DFT results

Compound  Space group  Theory  Result
Ag2CdSnSeS3  Cm  r2SCAN meta-GGA  cell volume V 405.8 Å³; number of formula units Z 2
Cu5MnSc6O13  P-6m2, hexagonal  r2SCAN+U  cell volume 313.0 Å³; number of formula units Z 1; volume per atom 12.52 Å³
TlCu2Bi  Pmmn, orthorhombic  r2SCAN meta-GGA  volume of the conventional unit cell 164.6 Å³; number of formula units Z 2
RbCoF3  Pm-3m  r2SCAN+U  cell volume 70.05 Å³; number of formula units Z 1